uranium dodecaboride in No. 225 by DFT-r2SCAN → CIELAB lightness L* 70, yellowness (b*) -3, metric chroma C*_ab 3
CaAu4Ga2Al in No. 166 by DFT-r2SCAN → CIELAB lightness L* 86, redness (a*) -2, yellowness (b*) 1, metric chroma C*_ab 2